Sc3Nb on a-Al2O3 was studied in r2SCAN (remark: a learned potential made the glass), where its work function of the parted electrode equals 3.017 eV and its unrelaxed work of separation equals 4.571 J/m².
Within r2SCAN, Be3Cu on a-HfO2 (remark: a learned potential made the glass) is found to have a work function of the parted electrode of 4.152 eV and a unrelaxed work of separation of 3.104 J/m².
largely disordered AlCd on amorphous HfO2 was studied in r2SCAN (remark: a learned potential made the glass), where its work function of the parted electrode equals 4.135 eV and its unrelaxed work of separation equals 1.632 J/m².
crystalline IrNb on a-ZrO2, with 2 interfacial O atoms per nm² was studied in r2SCAN (remark: a learned potential made the glass), where its work function of the parted electrode equals 4.503 eV and its unrelaxed work of separation equals 3.787 J/m².
largely disordered LaTa on a-ZrO2 was studied in r2SCAN (remark: a learned potential made the glass), where its work function of the parted electrode equals 2.912 eV and its unrelaxed work of separation equals 4.533 J/m².
Within r2SCAN, crystalline NbScC2 on a-HfO2, with 2 interfacial O atoms per nm² (remark: a learned potential made the glass) is found to have a work function of the parted electrode of 4.582 eV and a unrelaxed work of separation of 3.920 J/m².
Within r2SCAN, largely disordered Ca3Au on amorphous HfO2 with 7 O/nm² between them (remark: a learned potential made the glass) is found to have a work function of the parted electrode of 3.086 eV.
crystalline TiAlC2 on a-HfO2, with 2 interfacial O atoms per nm² was studied in r2SCAN (remark: a learned potential made the glass), where its work function of the parted electrode equals 4.523 eV and its unrelaxed work of separation equals 3.326 J/m².
crystalline CuOs on a-Al2O3, with 7 interfacial O atoms per nm² was studied in r2SCAN (remark: a learned potential made the glass), where its work function of the parted electrode equals 5.931 eV and its unrelaxed work of separation equals 1.916 J/m².